Computed values

Compound	Symmetry	Case	Method	Result
cubic MgIrAgAl	F-43m	-	GGA-PBEsol	DOS within ~0.2 eV of EF 0.353 states/eV per atom; Fermi-surface average of vF 8.433 10⁵ m/s; polycrystalline shear modulus in the Voigt-Reuss-Hill approximation 45.89 GPa; Hill-averaged Young's modulus 124.4 GPa; elastic stiffness constant C11 168.7 GPa; elastic stiffness constant C12 130.8 GPa
Mn4PAs3	Pm	-	GGA-PBEsol	DOS within ~0.2 eV of EF 0.549 states/eV per atom; electron spin polarization in an energy window around EF -52.27 %; largest local magnetic moment (spin contribution) 1.660 μB
tetragonal PdNiSn4	P4/mmm	uniaxial strain ∥ [001]: +0.75%	GGA-PBEsol	DOS within ~0.2 eV of EF 0.409 states/eV per atom; ΔE vs. the undeformed cell 0.302 meV/atom; uniaxial stress (tension positive) 0.744 GPa
trigonal AsS2	P-3m1	-	DFT-LDA	DOS within ~0.2 eV of EF 0.470 states/eV per atom; Fermi-surface average of vF 4.808 10⁵ m/s